[r2SCAN meta-GGA] BaLaB12 (Fm-3m, cubic): average Ba Bader charge = 1.36 e, average La Bader charge = 1.82 e, average B Bader charge = -0.27 e
[r2SCAN meta-GGA] Sr4PdSn (C2/c, monoclinic): average Sr Bader charge = 1.17 e, average Pd Bader charge = -2.12 e, average Sn Bader charge = -2.54 e
[r²SCAN+rVV10] Cs2LiLaAt6 (Fm-3m, cubic): average Cs Bader charge = 0.85 e, average Li Bader charge = 0.90 e, average La Bader charge = 1.77 e, average At Bader charge = -0.73 e
[r²SCAN+rVV10] RbLiAl2Cl8 (R-3, rhombohedral): average Rb Bader charge = 0.89 e, average Li Bader charge = 0.92 e, average Al Bader charge = 2.46 e, average Cl Bader charge = -0.84 e
[r2SCAN meta-GGA] Y6RuPd5 (Cmmm, orthorhombic): average Y Bader charge = 1.62 e, average Ru Bader charge = -1.86 e, average Pd Bader charge = -1.58 e
[r2SCAN meta-GGA] Pb2UO5 (C2/c, monoclinic): average Pb Bader charge = 1.43 e, average U Bader charge = 2.97 e, average O Bader charge = -1.16 e
[r2SCAN meta-GGA] Y6Rh5Zn (Immm): average Y Bader charge = 1.59 e, average Rh Bader charge = -1.72 e, average Zn Bader charge = -0.95 e
[r²SCAN+rVV10] AgPSe4 (C2/c): average Ag Bader charge = 0.35 e, average P Bader charge = 0.51 e, average Se Bader charge = -0.22 e
[r2SCAN meta-GGA] SrCu2P4 (Fddd, orthorhombic): average Sr Bader charge = 1.49 e, average Cu Bader charge = 0.22 e, average P Bader charge = -0.48 e
[r²SCAN+rVV10] SnSb7 (Pm): average Sn Bader charge = 0.28 e, average Sb Bader charge = -0.04 e
[r2SCAN meta-GGA] Sr2AuUS5 (Cmc21, orthorhombic): average Sr Bader charge = 1.56 e, average Au Bader charge = 0.10 e, average U Bader charge = 2.13 e, average S Bader charge = -1.07 e
[r2SCAN meta-GGA] Ni6B2P (Immm, orthorhombic): average Ni Bader charge = 0.14 e, average B Bader charge = -0.21 e, average P Bader charge = -0.40 e